{"compound": "orthorhombic MgF2", "space_group": "Pbcn, no. 60", "system": "free holes", "method": "r2SCAN with spin–orbit coupling", "remark": "The holes are so heavy that they may hop rather than move in bands, which the calculation assumes", "largest ratio of power factor to scattering time at room temperature [×10¹⁰ W/(m K² s)]": 20, "largest ratio of power factor to scattering time at 600 K [×10¹⁰ W/(m K² s)]": 26, "largest ratio of power factor to scattering time at 900 K [×10¹⁰ W/(m K² s)]": 28}
{"compound": "monoclinic AuKAsS3", "space_group": "C2/m, no. 12", "method": "r2SCAN+rVV10", "formation energy relative to the convex hull [meV/atom]": 31, "crystal binding energy relative to isolated atoms [eV/atom]": 3.36, "theoretical density [g/cc]": 4.46, "spin-orbit-corrected formation energy per atom [eV/atom]": -0.515}
{"compound": "tetragonal TaCrPdO6", "space_group": "P4_2nm, no. 102", "method": "r2SCAN+U", "magnitude of the Ta quadrupole coupling constant [MHz]": 1123, "highest Ta NQR frequency [MHz]": 231}
{"compound": "triclinic AgCuMo8", "space_group": "P-1, no. 2", "method": "EAM (force field)", "Hill-averaged shear modulus G_H [GPa]": 99.37, "Hill-averaged Young's modulus [GPa]": 254.0, "highest Γ-point phonon frequency of the simulation cell [cm⁻¹]": 273.1, "ΔE_mix vs. I4/m Mo4Ag and I4/m Mo4Cu [meV/atom]": 8.080, "Poisson's ratio from the Hill-averaged bulk and shear moduli": 0.278, "isotropic aggregate V_P [km/s]": 5.711}
{"compound": "Na2AgPbF6", "space_group": "R3", "method": "r2SCAN meta-GGA", "unscreened Drude ħω_p [eV]": 1.78, "unscreened plasma energy (minimum over polarisation directions) [eV]": 1.70, "lowest plasmon frequency [eV]": 1.33, "interband transition threshold [eV]": 0.43, "above-plasmon transparency window width [eV]": 0.23, "total solar absorptance of an opaque surface [%]": 78}
{"compound": "orthorhombic Ta2CoS5", "space_group": "Cmcm, no. 63", "method": "r2SCAN+rVV10", "maximum spin moment within an atomic sphere [μ_B]": 1.39}
{"compound": "InGeF3", "space_group": "P21/m", "method": "r2SCAN+rVV10 shifted to the HSE06 gap", "long-wavelength refractive index": 1.92, "high-frequency dielectric constant": 3.67, "n at 589 nm": 2.00, "static electronic birefringence": 0.058, "birefringence value (Δn) at λ = 589 nm": 0.072, "Abbe coefficient": 15}
{"compound": "tetragonal IrBaN", "space_group": "P4_2/mmc, no. 131", "method": "r2SCAN meta-GGA", "volume per atom [Å³ per atom]": 21}